Simulation summary

r2SCAN+rVV10 run on ordered CdTe0.5Se0.5 (P-4m2) finished: mass density = 5.71 g/cm3, decomposition energy ΔEd (compound minus competing phases) = 15 meV atom⁻¹, crystal binding energy relative to isolated atoms = 2.57 eV atom⁻¹
PBEsol run on CuS2O7 (P-1) (remark: doubtful) finished: electron effective mass = 2.41 m₀
HSE06 run on lead sulfide PbS2 (Pa-3), (001) slab, 10.3 Å slab finished: conduction band minimum below the vacuum level = 2.92 eV
r2SCAN+SOC run on Ca-Ag-In compound CaAgIn2 (Cmcm) (remark: doubtful: it includes the strain energy of another functional's geometry) finished: formation energy = -0.44 eV atom⁻¹
r2SCAN run on Zr6ON (R32), (10-14) surface finished: work function Φ = 3.34 eV
r2SCAN run on strontium gold gallium silicide Sr2Au3Ga4Si (P-4m2), (100) slab, top layer SrAu2Ga2, then SrAuGa2Si finished: work function Φ = 3.82 eV
r2SCAN+rVV10 run on RbCmS2 (P63/mmc) finished: largest sphere-integrated spin magnetisation = 6.70 μB, energy difference E_non-AM − EAM between the most stable non-altermagnetic and altermagnetic orders = -10 meV per magnetic atom
r2SCAN+rVV10 run on orthorhombic WTe2 (remark: without LO-TO splitting) finished: highest Γ-point phonon frequency = 240 cm^-1
r2SCAN run on calcium cerium niobium nitride Ca2CeNbN4 (P2/m) finished: formation energy = -1.41 eV atom⁻¹
r2SCAN+U+rVV10 run on sodium tungsten bromide NaWBr6 (C2/c) finished: energy above the convex hull = 25 meV atom⁻¹, mass density = 4.74 g/cm3
r2SCAN+U+rVV10 run on Fe2(TeO3)Cl2 (P21/m) finished: avg. Bader charge (Fe) = 1.45 e, avg. Bader charge (O) = -1.28 e, avg. Bader charge (Te) = 2.38 e, avg. Bader charge (Cl) = -0.71 e
r2SCAN run on Ta5NbSb2 (P-4m2) finished: N(EF) with SOC = 0.26 per eV per atom
r2SCAN run on Ca-Pt-Zn compound CaPt12Zn3 (Im-3m), (111) slab finished: work function Φ = 4.77 eV
r2SCAN+U run on magnesium manganese oxide MgMn4O8 (P-1) finished: Curie-Weiss temperature θCW = -26 K
r2SCAN+U run on SrLaMnO4 (I4mm) finished: single-crystal elastic constant C11 = 242 GPa, single-crystal elastic constant C12 = 64.2 GPa, single-crystal elastic constant C13 = 126 GPa, single-crystal elastic constant C33 = 215 GPa, single-crystal elastic constant C44 = 81.8 GPa, single-crystal elastic constant C66 = 75.0 GPa
MACE-MPA-0 (machine-learned potential) run on Ti-Mo-Co compound Ti5MoCo4 (P4/mmm), biaxially strained by +1.5% in the (110) plane, cell otherwise fixed finished: minimum optical phonon frequency ω_min at the Γ point (imaginary modes negative) = 51.62 cm^-1
r2SCAN + SOC run on Mg3CdO4 (Pmn21), electrons finished: Seebeck coefficient α for a doping density of 1e+18/cm³ at 600 K = -445 uV/K, Seebeck coefficient α for a doping density of 1e+19/cm³ at 600 K = -252 uV/K, Seebeck coefficient α for a doping density of 1e+20/cm³ at 600 K = -93 uV/K
r2SCAN run on Ca-La-Ag compound Ca2LaAg (P4mm) finished: shortest Ca–Ag bond length = 3.20 angstrom, shortest La–Ag bond length = 3.28 angstrom, nearest-neighbour spacing d(Ca–Ca) = 3.78 angstrom
r2SCAN+rVV10 run on Fr2NbSCl5 (I4mm) finished: bulk elastic modulus = 15 GPa
r2SCAN run on Sr-Ag-Sn compound SrAg2Sn2 (P4/nmm) finished: N(EF) with SOC = 0.39 per eV per atom
MACE-MPA-0 (machine-learned potential) run on NaAlPH (P6_3mc) finished: atomic volume = 17.0 Å^3/atom
HSE06 + SOC run on InSbTe2 (R3m), holes finished: Seebeck coefficient α for a doping density of 1e+19/cm³ at 900 K = 13 uV/K, Seebeck coefficient α for a doping density of 1e+20/cm³ at 900 K = 87 uV/K, Seebeck coefficient α for a doping density of 1e+21/cm³ at 900 K = 78 uV/K
r2SCAN run on Y2CuB4O10 (P2_1/c), T = 600 K finished: third- to second-order force ratio F3/F2 in percent at classical thermal displacements = 16, 4ph percentage of the scattering rate of heat-carrying modes = 8, 100 × κC/(κP + κC) = 23
r2SCAN+rVV10 run on amorphous gallium tin oxide (Sn/(Ga+Sn) = 0.13) (remark: a learned potential made the glass) finished: ρ = 5.51 g/cm3
SevenNet-0 (machine-learned potential) run on thallium cadmium lead sulfide Tl2CdPbS4 (P4/nbm) finished: formation energy = -0.30 eV atom⁻¹
r2SCAN run on Ni8Ge2As (Immm) finished: real permittivity ε′ at 633 nm = -7.7, imaginary part of the dielectric function at 633 nm = 16
HSE06 run on a-LaO (atomic ratio La:O = 40:60), vanadium substituting for La, site average (remark: this method missed its lab check; a learned potential made the glass) finished: E_vert(0→+1) referenced to the valence band maximum = 1.81 eV, vertical charge transition level below the CBM, charge 0 to +1 = 2.95 eV, E_vert(-1→0) referenced to the valence band maximum = 2.36 eV, vertical charge transition level below the CBM, charge -1 to 0 = 2.39 eV
HSE06 run on Cd2OS (I-42d) finished: electronic part of the relative permittivity (εel) = 5.23, optical refractive index = 2.29, Δn = 0.017, R (below Eg) = 0.153, electronic dipole polarizability = 11.3 Å³ per formula unit
r2SCAN run on cerium titanium oxide CeTiO4 (P2/c) finished: ΔE(VB1–VB2) = 0.22 eV
r2SCAN+rVV10 run on CaGeSe2 (P21/m) finished: magnitude of the Ge quadrupole coupling constant = 28.3 MHz, max. NQR freq. (Ge) = 4.68 MHz
HSE06 run on mercury zinc sulfide HgZn2S3 (P3m1), (11-20) slab, 9.7 Å slab finished: conduction band minimum below the vacuum level = 3.96 eV
r2SCAN run on La2ScInO (P4/mmm) finished: magnetization = 0.061 T, spin polarisation P(EF) = -35 %